{"formula": "A15 Cr3Rh", "case": "biaxially strained by -1% in the (001) plane", "xc": "r2SCAN+SOC", "volume [Å³/atom]": 12.0}
{"formula": "rhombohedral CrTiN2", "sg": "R-3m", "xc": "r2SCAN", "density [g/cm³]": 5.79, "energy above competing phases [meV/atom]": 29, "cohesive energy [eV/atom]": 5.81, "states at Fermi level [per eV per atom]": 0.25}
{"formula": "hexagonal La3AgSiS7", "sg": "P6_3", "case": "substitutional F impurity at the S site, Wyckoff 6c, x = 0.12, y = 0.59, z = 0.77, in the chemical potential limit that most favors the defect", "xc": "r2SCAN with HSE06 band edges", "formation energy with Fermi level in mid gap [eV]": 0.80}
{"formula": "Ge5Te4Se", "sg": "C2/m", "case": "holes", "xc": "HSE06 + SOC", "Seebeck coefficient at 900 K (doping 1e+19 per cm³) [μV/K]": 242, "Seebeck coefficient at 900 K (doping 1e+20 per cm³) [μV/K]": 206, "Seebeck coefficient at 900 K (doping 1e+21 per cm³) [μV/K]": 94}
{"formula": "wurtzite-stannite Ag2ZnSiS4", "case": "substitutional Li impurity at the Zn site, under the most favorable growth conditions for the defect", "xc": "r2SCAN with HSE06 band edges", "remark": "further charges may be stable", "formation energy with Fermi level in mid gap [eV]": -0.34}
{"formula": "TlNiO3", "sg": "Pnma", "xc": "HSE06", "sizes of the largest moments within atomic spheres (Ni) [μB]": 1.20}
{"formula": "monoclinic BaTeO4", "sg": "P2_1/c", "xc": "r2SCAN", "vibrational free energy (50 K) [meV/atom]": 64, "vibrational free energy (100 K) [meV/atom]": 62, "vibrational free energy (200 K) [meV/atom]": 50, "vibrational free energy (298 K) [meV/atom]": 30, "vibrational free energy (600 K) [meV/atom]": -66, "vibrational free energy (1000 K) [meV/atom]": -249}
{"formula": "monoclinic Ag2GeF6", "sg": "P2_1/c", "xc": "r2SCAN", "energy above hull [meV/atom]": 6, "cohesive energy [eV/atom]": 3.70, "density [g/cm³]": 5.22}